First-principles data

r2SCAN meta-GGA gives NiPt [C2/m] a unit cell volume (Z = 4) of 105.0 Å³.